DFT results

DFT (LDA) run on LiCu₂Zn (space group Fm3̄m, no. 225) finished: D(E) averaged from about 0.2 eV below to about 0.2 eV above EF = 0.278 states/eV per atom, Fermi-surface average of vF = 11.21 10⁵ m/s